| Compound | Space group | Functional | Result |
|---|---|---|---|
| Ag3 Y1 Zn2 | P6_3/mmc | r2SCAN meta-GGA | distance between the nearest silver and zinc atoms 2.62 angstrom; nearest-neighbour spacing d(Ag–Ag) 2.91 angstrom; distance between the nearest yttrium and zinc atoms 3.10 angstrom |
| C20H40CuN6O8 | P-1 | r2SCAN+rVV10 | distance between the nearest hydrogen and oxygen atoms 0.97 angstrom; distance between the nearest nitrogen and hydrogen atoms 1.02 angstrom; distance between the nearest hydrogen and carbon atoms 1.08 angstrom; distance between the nearest carbon and oxygen atoms 1.26 angstrom; distance between the nearest nitrogen and carbon atoms 1.34 angstrom; nearest-neighbour spacing d(C–C) 1.39 angstrom |
| RbK5H6 | C2/m | r2SCAN meta-GGA | distance between the nearest potassium and hydrogen atoms 2.78 angstrom; distance between the nearest rubidium and hydrogen atoms 2.92 angstrom |
| Ba1 Co3 La2 O9 | Cm | r2SCAN+U | distance between the nearest cobalt and oxygen atoms 1.85 angstrom; distance between the nearest lanthanum and oxygen atoms 2.52 angstrom; distance between the nearest barium and oxygen atoms 2.65 angstrom |